First-principles data

We ran r2SCAN+rVV10 on Cd3Gd2Ba4S10 [Cmc2_1, No. 36] and found that its energy above hull is 7 meV/atom, its cohesive energy is 4.69 eV/atom and its density is 5.07 g/cm³.
We ran hybrid DFT (HSE06) on TiHf2Li6N6 [P-31m, No. 162] and found that its calculated least direct gap is 3.15 eV and its calculated band gap with spin-orbit coupling is 2.39 eV.
When Pt5Sr2Ge4 [Fmmm, No. 69] is calculated with DFT (r2SCAN), the width of hyperbolic range is 0.00 eV and the mean interband ε2 from 800 to 2500 nm is 31.
We ran DD-RSH-CAM on RhSrNaF6 [P312, No. 149] (remark: doubtful: the step to a band edge, which was taken from another method's bands, may not hold here) and found that its calculated band gap is 9.4 eV.
We ran DFT (r2SCAN) on a wurtzite MgS(10-10) slab [P6_3mc, No. 186] and found that its surface energy is 0.6 J/m².
When Al6Ni7Na3O24 [Amm2, No. 38] is calculated with hybrid DFT (HSE06), the calculated band gap is 2.4 eV.
We ran hybrid DFT (HSE06) on a C atom occupying a Si lattice site next to a B atom occupying a Si lattice site (CSi–BSi) in beta-Si3N4 [P6_3/m, No. 176] and found that its transition level above valence band (-2/-3) is 4.80 eV and its transition level below conduction band (-2/-3) is 0.98 eV.
We ran DFT (r2SCAN) on MoCrV5Ti [Immm, No. 71] and found that its density of states within about 0.4 eV of the Fermi level is 1.413 states/eV per atom and its energy of mixing from TiV5Mo2 and TiV5Cr2 in the I4/mmm structure is 8.211 meV/atom.